At the r2SCAN+DMFT at 600 K with a fixed double counting level, cubic Laves phase TaCo2 shows a magnetic ions' share of the states at the poorer edge of the gap by DMFT, taken as 0 if there is no gap or a wide band sets it of 0.00 % and an electronic heat capacity coefficient by DMFT of 16.5 mJ/(mol K²). At the DFT-r2SCAN level, PdPt2Cu6 in R-3m shows an energy above hull of 78 meV/atom, a cohesive energy of 4.39 eV/atom, a states at Fermi level of 0.37 per eV per atom, an unenhanced Sommerfeld coefficient of 7.83 mJ/(mol K²), a density of 12.56 g/cm³ and a formation energy with spin-orbit coupling of -0.068 eV/atom. At the r2SCAN+rVV10 level, HgCd3Te4 in P-4m2 shows a vibrational entropy (50 K) of 96.0 J/(mol K), a vibrational entropy (100 K) of 193.6 J/(mol K), a vibrational entropy (200 K) of 317.6 J/(mol K), a vibrational entropy (298 K) of 394.4 J/(mol K), a vibrational entropy (600 K) of 532.8 J/(mol K) and a vibrational entropy (1000 K) of 634.4 J/(mol K). At the PBEsol+DMFT level, FeIr3 in P63/mmc (remark: not the ground state) shows an electronic heat capacity coefficient γ of 21.328 mJ/(mol K²).